Computed values

1. KY2CuS4 in No. 63, T = 300 K: r²SCAN lattice thermal conductivity 3.2 W/(m K), isotopically pure lattice thermal conductivity 3.2 W/(m K), lattice thermal conductivity in 100 nm grains 2.2 W/(m K), lattice thermal diffusivity 1.9 mm²/s, isochoric heat capacity 1.69 MJ/(m³ K), heat capacity weighted anharmonic linewidth percent of frequency 2.1